Computed values

Pd3InAs3 (Cm); r²SCAN+rVV10; unit cell volume 254.1 Å³; number of formula units Z 2
trigonal AlGaN<sub>4</sub>Sc<sub>2</sub> (P3m1); CHGNet 0.3.0 (machine-learned potential); unit cell volume 204.9 Å³; number of formula units Z 2
hexagonal Ga<sub>5</sub>IrZr<sub>3</sub> (P-62m); r²SCAN; unit cell volume 155.9 Å³; number of formula units Z 1
orthorhombic La<sub>2</sub>ScSn<sub>2</sub> (Immm); PET-OMAD-S (machine-learned potential); unit cell volume (10 atoms) 294.4 Å³
hexagonal Se<sub>4</sub>Y<sub>2</sub>Zn (P6<sub>3</sub>mc); r²SCAN+rVV10; unit cell volume (Z = 4) 749.0 Å³
trigonal AsIn<sub>2</sub>Sb (P3m1); optB88-vdW; unit cell volume 133.4 Å³; number of formula units Z 1
hawleyite (CdS); WC; unit cell volume 199.4 Å³; number of atoms in the cell 8
ordered Hf<sub>0.5</sub>Zr<sub>0.5</sub>O<sub>2</sub> (I-4m2); PBEsol; unit cell volume 167.0 Å³; number of atoms in the cell 12; volume per atom 13.92 Å³
monoclinic GeNiPt<sub>7</sub>Si<sub>7</sub> (Pm); PET-OMat-S (machine-learned potential); unit cell volume 242.1 Å³; number of atoms in the cell 16
anti-Ruddlesden–Popper Ba4As2O (I4/mmm); HSE06; unit cell volume 459.9 Å³; number of formula units Z 2
rhombohedral F<sub>6</sub>MnSi (R-3); PBE+U; unit cell volume (hexagonal axes) 317.3 Å³; number of formula units Z 3
RbNaCdO2 (C2/m); B3LYP; unit cell volume (Z = 4) 372.3 Å³
Si6SnC5 (P31m); r²SCAN; unit cell volume 152.0 Å³; number of formula units Z 1; volume per atom 12.67 Å³
Re1 S2 Se2 Ta1 (P3m1); LDA; unit cell volume 110.7 Å³; number of atoms in the cell 6
tetragonal Cr<sub>2</sub>MnO<sub>4</sub> (I4<sub>1</sub>md); LDA; unit cell volume (28 atoms) 277.9 Å³
rhombohedral Au<sub>4</sub>CaSrZn<sub>2</sub> (R-3m); r²SCAN; unit cell volume (hexagonal axes) 535.9 Å³; number of formula units Z 3
cubic Cd<sub>7</sub>Zr (Fm-3m); r²SCAN; unit cell volume 692.5 Å³; number of formula units Z 4
Ti4MoWAl6 (C2/m); HSE06; unit cell volume 373.1 Å³; number of formula units Z 2; volume per atom 15.55 Å³
tetragonal SiZr<sub>3</sub> (P4<sub>2</sub>/n); PBEsol; unit cell volume 639.4 Å³; number of formula units Z 8
CsAgO (Cmcm); SevenNet-0 (machine-learned potential) (remark: doubtful: it relaxed to a cell whose proportions differ from the given one's by over 8%); unit cell volume 375.8 Å³; number of atoms in the cell 12
orthorhombic Pt<sub>4</sub>Ta<sub>3</sub>V (Fmm2); HSEsol; unit cell volume 492.9 Å³; number of formula units Z 4
monoclinic Ge<sub>2</sub>STe<sub>3</sub> (Cm); r²SCAN+D3(BJ); unit cell volume 404.7 Å³; number of formula units Z 2
cubic CoH<sub>6</sub>LiNa<sub>2</sub> (Fm-3m); LDA; unit cell volume 325.8 Å³; number of atoms in the cell 40
triclinic HMoO<sub>6</sub>V (P1); r²SCAN; unit cell volume 102.6 Å³; number of atoms in the cell 9